Calculated properties

Within r2SCAN+U+rVV10 shifted to the HSE06 gap, In2CrTiF8 (P-1, no. 2) is found to have a calculated offset of the absorption onset above the band gap of 0.12 eV, a direct-transition absorption onset at α = 10 × 10⁴ cm⁻¹ of 2.82 eV, an α at 589 nm (direct transitions only) of 0.00 per μm and a maximum theoretical PV efficiency for a 0.5-micrometer-thick absorber (direct absorption only) of 10.3 %. TlInNpCl6 (P4_2nm, no. 102) was studied in r2SCAN+rVV10 shifted to the HSE06 gap, where its calculated offset of the absorption onset above the band gap equals 0.06 eV, its direct-transition absorption onset at α = 10 × 10⁴ cm⁻¹ equals 2.61 eV, its α at 589 nm (direct transitions only) equals 0.00 per μm and its maximum theoretical PV efficiency for a 0.5-micrometer-thick absorber (direct absorption only) equals 16.3 %.